With r²SCAN+rVV10, we obtain for In2AsP [I-42d] a unit cell volume of 428.2 Å³ and a number of atoms in the cell of 16.
Calculations on the cesium potassium mercury telluride CsKHgTe [F-43m] with AM05 yield a volume of the conventional unit cell of 623.1 Å³ and a number of atoms in the cell of 16.
Calculations on Li7Al intermetallic [Fm-3m] with DFT-PBE yield a cell volume V of 574.4 Å³ and a number of atoms in the cell of 32.
With DFT-PBEsol, we obtain for the calcium tantalum nitride CaTaN2 [Fd-3m] a cell volume of 753.9 Å³ and a number of formula units Z of 16.
Calculations on Re2Al [I4/mmm] with DFT-PBEsol yield a unit cell volume of 84.64 Å³, a number of atoms in the cell of 6 and a volume per atom of 14.11 Å³.
Calculations on fluorite HfH2 [Fm-3m] with SevenNet-l3i5 (machine-learned potential) yield a unit cell volume (Z = 4) of 105.8 Å³.
Calculations on ThMnCoGa2 intermetallic [Imm2] with DFT-r2SCAN yield a unit cell volume of 363.4 Å³ and a number of atoms in the cell of 20.
With DFT-r2SCAN, we obtain for Ta3Ga [Pm-3n] a unit cell volume (Z = 2) of 137.9 Å³ and a volume per atom of 17.24 Å³.
Calculations on AlCu intermetallic [P6_3/mmc] with PET-OMat-S (machine-learned potential) yield a volume of the unit cell (4 atoms) of 54.21 Å³.
Calculations on NiCN2 [P-6m2] with AM05 yield a unit-cell volume (8 atoms) of 72.24 Å³.
With DFT-PBEsol, we obtain for RhTi5Al6 [P4/mmm] a cell volume V of 184.9 Å³ and a number of atoms in the cell of 12.
Calculations on Zn5S2Te3 [Imm2] with PET-OMat-S+D3(BJ) (machine-learned potential) yield a volume of the conventional unit cell (20 atoms) of 487.7 Å³.
Calculations on CdPb4SeTe4 [R3m] with rev-vdW-DF2 yield a unit cell volume (hexagonal axes, 30 atoms) of 997.3 Å³.
Calculations on AlInHgSiAs4 [I-4] with DFT-HSE06 yield a unit cell volume (Z = 2) of 395.2 Å³ and a volume per atom of 24.70 Å³.
With DFT-r2SCAN, we obtain for TaBi8Sb7O32 [P-1] a volume of the unit cell of 637.0 Å³ and a number of formula units Z of 1.
Calculations on Mg4Sb2O9 [P-3c1] with r²SCAN+rVV10 yield a cell volume (Z = 2) of 320.4 Å³ and a volume per atom of 10.68 Å³.